Calculated properties

When dysprosium orthoaluminate perovskite is calculated with DFT-r2SCAN, the K/G is 1.68, the speed of sound (longitudinal) is 7.01 km/s, the transverse sound velocity is 4.04 km/s, the average sound velocity is 4.48 km/s, the Debye temperature θ_D is 617 K and the κ_L,min is 1.8 W m-1 K-1.